{"formula": "AuH3SBr3", "sg": "Pc", "xc": "r2SCAN+rVV10", "states at the Fermi level per eV per atom of its element (Au 5d)": 0.16, "states at the Fermi level per eV per atom of its element (H 1s)": 0.00, "states at the Fermi level per eV per atom of its element (S 3p)": 0.001, "states at the Fermi level per eV per atom of its element (Br 4p)": 0.10}
{"formula": "Sr2MnO3Cl", "sg": "P4/nmm", "xc": "r2SCAN+U", "mean Bader charge (Sr) [e]": 1.59, "mean Bader charge (Mn) [e]": 1.74, "mean Bader charge (O) [e]": -1.37, "mean Bader charge (Cl) [e]": -0.82}
{"formula": "YSc2AgO", "sg": "P4/mmm", "xc": "r2SCAN", "unscreened plasma energy of free electrons [eV]": 2.47, "least unscreened plasma energy over polarisations [eV]": 2.20, "lowest plasmon [eV]": 7.50, "sunlight absorbed by an opaque piece [%]": 50, "daylight through a 10 nm film [%]": 28, "width of hyperbolic range [eV]": 0.00}
{"formula": "C15 TiCo2", "case": "under biaxial strain of +3% in the (110) plane, other dimensions fixed", "xc": "HSE06", "lowest optical phonon at the zone centre (negative if imaginary) [cm⁻¹]": -96.63}
{"formula": "KLiTa2O6", "sg": "Fm-3m", "xc": "r2SCAN", "density [g/cm³]": 6.732, "mean distance to the nearest neighbour [Å]": 2.145, "lattice constant a [Å]": 7.922, "mean distance from K to its 12 nearest neighbours [Å]": 2.801, "mean distance from Li to its 12 nearest neighbours [Å]": 2.801}
{"formula": "SrCaSn (100)/MgF2 (101) interface", "xc": "r2SCAN+rVV10 with HSE06 band edges", "valence offset (film less substrate) [eV]": 7.77, "conduction offset (film less substrate) [eV]": -1.24}
{"formula": "Sn3Be on amorphous SiO2", "xc": "r2SCAN with HSE06 band edges", "remark": "a learned potential made the glass; doubtful", "hole barrier [eV]": 5.255}
{"formula": "HgAsP", "sg": "P1", "xc": "r2SCAN", "elastic constant (C11) [GPa]": 48.6, "elastic constant (C12) [GPa]": 22.7, "elastic constant (C13) [GPa]": 25.5, "elastic constant (C22) [GPa]": 53.7, "elastic constant (C23) [GPa]": 19.9, "elastic constant (C33) [GPa]": 59.5}
{"formula": "IrPdB", "sg": "P2_1/m", "xc": "r2SCAN", "theoretical band gap [eV]": 0.0}
{"formula": "AgCuZnSiTe4", "sg": "I-4", "case": "phosphorus incorporated on the silicon sublattice (P(Si)), in the growth limit that most favours this defect", "xc": "r2SCAN+rVV10 with HSE06 band edges", "formation energy with Fermi level at valence band top (charge +1) [eV]": 1.11, "formation energy with Fermi level at valence band top (charge 0) [eV]": 1.44, "formation energy with Fermi level at valence band top (charge -1) [eV]": 2.18}
{"formula": "LaMn3Au2", "sg": "P6/mmm", "xc": "r2SCAN", "density [g/cm³]": 9.59, "energy above competing phases [meV/atom]": 66, "cohesive energy [eV/atom]": 3.82, "states at Fermi level [per eV per atom]": 0.72}
{"formula": "FrPtSb", "sg": "P2_1/c", "xc": "r2SCAN+rVV10", "electrons per atom (filled shells, Pt 5d)": 9.2, "band centre from the Fermi level (filled shells, Pt 5d) [eV]": -2.87, "electrons per atom (filled shells, Sb 5s)": 1.7, "band centre from the Fermi level (filled shells, Sb 5s) [eV]": -9.36, "electrons per atom (filled shells, Sb 5p)": 3.7, "band centre from the Fermi level (filled shells, Sb 5p) [eV]": -2.62}
{"formula": "NiHfCl6", "sg": "P-31c", "case": "at T = 300 K", "xc": "r2SCAN+U+rVV10", "frequency below which heat is carried (50%) [cm-1]": 38, "frequency below which heat is carried (90%) [cm-1]": 75}
{"formula": "Sc4SiN3", "sg": "P63/mmc", "xc": "HSE06", "magnetic moment [μB per atom]": 0.0}
{"formula": "Zr2V3Al", "sg": "R-3m", "xc": "r2SCAN", "mean Bader charge (Zr) [e]": 1.04, "mean Bader charge (V) [e]": -0.39, "mean Bader charge (Al) [e]": -0.89}
{"formula": "YAl3N4", "sg": "Cm", "xc": "r2SCAN", "electron density of states mass [m_e]": 0.29, "effective density of conduction states at 300 K [per cm³]": 3.9e+18, "distance to the next conduction band [eV]": 1.30, "hole mass [m_e]": 3.0, "hole density of states mass [m_e]": 6.2, "effective density of valence states at 300 K [per cm³]": 3.9e+20}